| formula | symmetry | theory | remark | result | experiment |
|---|---|---|---|---|---|
| C<sub>11</sub>H<sub>11</sub>Cl<sub>2</sub>N<sub>3</sub>O<sub>3</sub> | P-1 | r²SCAN+rVV10 | - | ΔE<sub>hull</sub> 257 meV atom⁻¹; cohesive energy 4.84 eV/atom; mass density 1.66 g/cm3 | - |
| K2LiCeCl6 | P21/c | r²SCAN+U | - | ΔE<sub>hull</sub> 39 meV atom⁻¹; mass density 2.62 g/cm3 | - |
| Na2MnGaF8 | Cmmm | r²SCAN+U | - | ΔE<sub>hull</sub> 29 meV atom⁻¹; mass density 3.56 g/cm3 | - |
| Ba<sub>2</sub>Ta<sub>2</sub>O<sub>7</sub> | C2/m | r2SCAN | - | ΔE<sub>hull</sub> 145 meV atom⁻¹; cohesive energy 6.79 eV/atom; mass density 5.52 g/cm3; formation enthalpy with spin-orbit coupling -3.160 eV/atom | - |
| K<sub>3</sub>PuO<sub>4</sub>(OH)<sub>2</sub>·2H<sub>2</sub>O | P2<sub>1</sub>/c | r²SCAN+U | - | ΔE<sub>hull</sub> 18 meV atom⁻¹; mass density 3.79 g/cm3 | - |
| Nd2ScCrO6 | P21/c | r²SCAN+U | 4f levels left out | ΔE<sub>hull</sub> 5 meV atom⁻¹; mass density 6.52 g/cm3; net non-4f magnetic moment 0.00 μB per formula unit | - |
| ZnSn<sub>2</sub>Se<sub>4</sub> | C2 | r²SCAN+rVV10 | - | ΔE<sub>hull</sub> 112 meV atom⁻¹; cohesive energy 3.23 eV/atom; mass density 5.14 g/cm3; formation enthalpy with spin-orbit coupling -0.447 eV/atom | - |
| CuZn<sub>2</sub>WO<sub>6</sub> | P1 | r2SCAN | - | ΔE<sub>hull</sub> 84 meV atom⁻¹; cohesive energy 4.87 eV/atom; mass density 7.15 g/cm3; formation enthalpy with spin-orbit coupling -1.677 eV/atom | - |
| K2Si4O9 | P-1 | r2SCAN | - | ΔE<sub>hull</sub> 0.0 meV atom⁻¹; cohesive energy 5.92 eV/atom; mass density 2.35 g/cm3 | K2Si4O9 (amorphous): density = 2.387 g/cm³ |
| K<sub>2</sub>Mn<sub>2</sub>Si<sub>3</sub>O<sub>9</sub> | Pc | r²SCAN+U | - | ΔE<sub>hull</sub> 0.0 meV atom⁻¹; mass density 3.06 g/cm3 | - |
| SmDyBr<sub>3</sub> | C2/m | r²SCAN+rVV10 | 4f levels left out | ΔE<sub>hull</sub> 0.0 meV atom⁻¹; mass density 6.11 g/cm3 | - |
| Ba<sub>2</sub>CuMgSb<sub>2</sub>F<sub>14</sub> | P-1 | r²SCAN+U | - | ΔE<sub>hull</sub> 78 meV atom⁻¹; mass density 4.78 g/cm3; formation enthalpy with spin-orbit coupling -3.079 eV/atom | - |
| Cs<sub>2</sub>LiIn<sub>3</sub>F<sub>12</sub> | R-3m | r2SCAN | - | ΔE<sub>hull</sub> 27 meV atom⁻¹; cohesive energy 4.07 eV/atom; mass density 4.40 g/cm3 | - |
| Ca2MnNpO6 | R-3 | r²SCAN+U | - | ΔE<sub>hull</sub> 53 meV atom⁻¹; mass density 5.86 g/cm3; formation enthalpy with spin-orbit coupling -3.117 eV/atom | - |
| Bi2Mo3O12 | P21/c | r2SCAN | - | ΔE<sub>hull</sub> 0.0 meV atom⁻¹; cohesive energy 5.18 eV/atom; mass density 6.21 g/cm3; formation enthalpy with spin-orbit coupling -1.848 eV/atom | density = 6.07 g/cm³ (288 K) |
| K<sub>3</sub>LiAs<sub>2</sub>O<sub>7</sub> | C222<sub>1</sub> | r2SCAN | - | ΔE<sub>hull</sub> 0.0 meV atom⁻¹; cohesive energy 4.17 eV/atom; mass density 3.15 g/cm3 | - |
| K<sub>2</sub>BaCeS<sub>4</sub> | Imma | r²SCAN+rVV10 | - | ΔE<sub>hull</sub> 33 meV atom⁻¹; cohesive energy 4.55 eV/atom; mass density 3.43 g/cm3 | - |
| Na2InCrSe4 | P2/m | r2SCAN | - | ΔE<sub>hull</sub> 21 meV atom⁻¹; cohesive energy 3.31 eV/atom; mass density 4.88 g/cm3 | - |
| SrGe<sub>3</sub>Cl<sub>8</sub> | Cm | r²SCAN+rVV10 | - | ΔE<sub>hull</sub> 119 meV atom⁻¹; cohesive energy 3.39 eV/atom; mass density 2.94 g/cm3 | - |
| LaZn<sub>3</sub>P<sub>3</sub> | Pnma | r2SCAN | - | ΔE<sub>hull</sub> 0.0 meV atom⁻¹; cohesive energy 3.40 eV/atom; mass density 5.20 g/cm3 | - |
| La<sub>2</sub>S<sub>3</sub> | C2/m | r²SCAN+rVV10 | - | ΔE<sub>hull</sub> 164 meV atom⁻¹; cohesive energy 5.91 eV/atom; mass density 3.98 g/cm3 | La2S3 (phase not stated): cohesive energy = 683.6 kcal/mol; La2S3 (γ, I-43d): density = 4.93 g/cm³ |
| Hg<sub>3</sub>GeO<sub>2</sub>F<sub>6</sub> | P-3m1 | r²SCAN+rVV10 | - | ΔE<sub>hull</sub> 0.0 meV atom⁻¹; cohesive energy 3.21 eV/atom; mass density 7.10 g/cm3; formation enthalpy with spin-orbit coupling -1.758 eV/atom | - |
| C<sub>2</sub>O<sub>2</sub>Cl<sub>4</sub> | P2<sub>1</sub>/c | r²SCAN+rVV10 | - | ΔE<sub>hull</sub> 91 meV atom⁻¹; cohesive energy 3.92 eV/atom; mass density 2.07 g/cm3 | - |
| K<sub>4</sub>CuMg<sub>3</sub>F<sub>12</sub> | Im-3m | r2SCAN | - | ΔE<sub>hull</sub> 14 meV atom⁻¹; cohesive energy 4.41 eV/atom; mass density 3.39 g/cm3 | - |
| Cs<sub>2</sub>Ag<sub>2</sub>HfTe<sub>4</sub> | C222 | r²SCAN+rVV10 | - | ΔE<sub>hull</sub> 0.0 meV atom⁻¹; cohesive energy 3.64 eV/atom; mass density 5.99 g/cm3; formation enthalpy with spin-orbit coupling -0.904 eV/atom | - |
| C20H26N4O6 | P-1 | r²SCAN+rVV10 | - | ΔE<sub>hull</sub> 137 meV atom⁻¹; cohesive energy 4.81 eV/atom; mass density 1.42 g/cm3 | - |
| LiVN2 | I-42d | r2SCAN | - | ΔE<sub>hull</sub> 20 meV atom⁻¹; cohesive energy 4.95 eV/atom; mass density 3.17 g/cm3 | - |
| KNiAsO4·H2O | Pmn21 | r²SCAN+U | - | ΔE<sub>hull</sub> 3 meV atom⁻¹; mass density 3.68 g/cm3 | - |
| Cs<sub>2</sub>AuF<sub>6</sub> | I4/mmm | r2SCAN | - | ΔE<sub>hull</sub> 15 meV atom⁻¹; cohesive energy 3.19 eV/atom; mass density 5.12 g/cm3; formation enthalpy with spin-orbit coupling -2.089 eV/atom | - |
| CuPtF<sub>6</sub> | P-1 | r2SCAN | - | ΔE<sub>hull</sub> 0.0 meV atom⁻¹; cohesive energy 3.51 eV/atom; mass density 6.40 g/cm3; formation enthalpy with spin-orbit coupling -1.672 eV/atom | - |
| RbSmCdSe3 | Cmcm | r²SCAN+rVV10 | 4f levels left out | ΔE<sub>hull</sub> 18 meV atom⁻¹; mass density 5.37 g/cm3 | - |
| KOsF8 | P4/nmm | r2SCAN | - | ΔE<sub>hull</sub> 0.0 meV atom⁻¹; cohesive energy 3.68 eV/atom; mass density 4.77 g/cm3; formation enthalpy with spin-orbit coupling -2.080 eV/atom | - |